Calculated properties

crystal	symmetry	system	method	remark	result
cubic MnPd3	Pm-3m	on the lattice of MnNi3	r2SCAN meta-GGA	-	mean nearest-neighbour distance 2.509 Å; avg. NN distance at the Pd site (12 neighbors) 2.509 Å
Ca3Zn2In	Cmmm	-	r2SCAN meta-GGA	-	bulk modulus B0 37 GPa
monoclinic Y4AsTeSe2	P2/m	-	r2SCAN+rVV10	-	ρλ figure of merit along the worst transport axis 30.0 ×10⁻¹⁶ Ω m²
hexagonal Pd6AlSn2	P-62m	-	r2SCAN meta-GGA	-	EFG Vzz (Al) -0.09 ×10²¹ V/m²; quadrupole asymmetry parameter for aluminum 0.00; size of the Al NMR quadrupolar coupling CQ 0.327 MHz; Al NQR frequency ν_NQR (highest line) 0.098 MHz; EFG Vzz (Sn) 12.7 ×10²¹ V/m²; quadrupole asymmetry parameter for tin 0.00
monoclinic Ca4Ta2O9	P21/c	vacancy on the Ta sublattice, site 4e at 0.17 0.51 0.34	HSE06 hybrid DFT	-	(−3/−5) transition level above the valence band 3.19 eV; (−3/−5) transition level below the conduction band 2.38 eV
Y2InSbO7	Imma	at 300 K	r2SCAN meta-GGA	-	median phonon MFP for thermal transport 20 nm; median group velocity vg of the heat carriers 3.6 km/s; median phonon lifetime (heat-carrying modes) 4.2 ps
monoclinic CsIrP4O12	P21	-	r2SCAN meta-GGA	-	convex hull distance ΔE_hull 0.0 meV atom⁻¹; cohesive energy per atom 5.17 eV/atom; mass per unit volume 4.12 g cm⁻³; E_form (SOC) -2.096 eV/atom
tetragonal Cu3PO4 (copper(I) phosphate)	I-42m	-	HSE06 + SOC	-	relaxation-time-normalized electrical conductivity of the undoped crystal parallel to the a axis at 900 K 0.0063 ×10¹⁸ per Ω m s; undoped electrical conductivity over relaxation time along the c axis at 900 K 0.0056 ×10¹⁸ per Ω m s
amorphous Ge30Sb8Se35Te27	-	-	r2SCAN+rVV10	a learned potential made the glass; this method failed its lab check; its conductivities tend to be low	thermal conductivity (Allen-Feldman, 100 K) 0.127 W/mK; thermal conductivity (Allen-Feldman, 150 K) 0.133 W/mK; thermal conductivity (Allen-Feldman, 200 K) 0.136 W/mK; thermal conductivity (Allen-Feldman, 250 K) 0.137 W/mK; thermal conductivity (Allen-Feldman, 400 K) 0.138 W/mK; thermal conductivity (Allen-Feldman, 500 K) 0.139 W/mK
MoSi2-type FeAl2	I4/mmm	-	r2SCAN meta-GGA	-	CIELAB lightness 78; CIELAB a* 1; b* value -1; C* 2
tetragonal Fe2NiCuN	P4/mmm	-	r2SCAN meta-GGA	-	Im ε_inter at ħω = 0.5 eV 55; Im ε_inter at ħω = 0.75 eV 32; Im ε_inter at ħω = 1 eV 25; Im ε_inter at ħω = 1.25 eV 18; Im ε_inter at ħω = 1.5 eV 15; Im ε_inter at ħω = 2 eV 15
GaAlSeS	-	two-dimensional structure, two layers, turned 180°, Se over Se	HSE06+D3	doubtful	electron affinity χ 3.21 eV
trigonal Mg2BeB3CN	P3m1	-	r2SCAN meta-GGA	-	E_f -0.38 eV/atom
InSb (indium antimonide)	-	+3.6% uniaxial strain along [110], other dimensions held	GAM	-	frequency of the lowest Γ-point optical mode (negative values denote imaginary frequencies) 141.4 cm⁻¹
NaLiNi(PO4)F	P21/c	-	r2SCAN+U	-	convex hull distance ΔE_hull 0.0 meV atom⁻¹; mass per unit volume 3.54 g cm⁻³
Na7CuTa4Sb4O24	P-4	-	r2SCAN meta-GGA	-	magnetic moment per atom 0.00 μ_B/atom